Hf₂TaC₂N (P3m1, No. 156) by PBEsol => wavenumber of the lowest-lying optical phonon at the Brillouin zone centre (negative if imaginary) 93.93 cm-1, phonon-limited in-plane resistivity ρab at room temperature 28.07 μΩ cm, phonon contribution to the c-axis resistivity at room temperature 30.86 μΩ cm, total EPC strength λ 0.730, electron mean free path at room temperature 4.407 nm
KLiTe (P4/nmm, No. 129), at 1 GPa by PBEsol => volume change -4.112 %
L10 PtZn, at 5 GPa by PBEsol => volume change -2.302 %
Ra3B2Se6 (R-3c) by an independent-particle absorption spectrum (r²SCAN+rVV10, shifted to HSE06's gap) => birefringence at a wavelength of 589 nm 0.402, refractive index at 589 nm 2.30, calculated optical absorption edge minus bandgap 0.19 eV
K₂PdI₃Cl (Amm2, No. 38) by r²SCAN+rVV10 => density ρ 3.92 g cm⁻³, decomposition energy ΔEd (compound minus competing phases) 52 meV atom⁻¹, cohesive energy of the solid 2.91 eV atom⁻¹
Tc₂AlSi₂ (I4/mmm, No. 139), compare: mixture by PBEsol against the same mixture => formation energy with respect to competing phases (PBEsol) 1 meV atom⁻¹
Sr₄Sb₂O (I4mm, No. 107) by r²SCANh => formation energy -1.84 eV atom⁻¹
Ti₂IrCuSn₂ (101) surface (I4̄2d, No. 122) by r2SCAN (remark: may be polar) => surface energy 1.90 J m-2
TiAgGa₂ (P3m1, No. 156) by optB88-vdW => electronic density of states near the Fermi level (within about 0.2 eV) 0.813 states/eV per atom
inverse perovskite Sr₃NSb, at 2 GPa by PBEsol => wavenumber of the lowest-lying optical phonon at the Brillouin zone centre (negative if imaginary) 76.95 cm-1
NbOs (Pm3̄m, No. 221) by PBE => density ρ 14.52 g cm⁻³, cohesive energy of the solid 7.81 eV atom⁻¹, density of states at the Fermi energy 1.14 per eV per atom
ordered LiI₀.₂₅Br₀.₇₅ (Pm3̄m, No. 221) by LDA (remark: doubtful) => directionally averaged hole effective mass (harmonic mean) 0.625 mₑ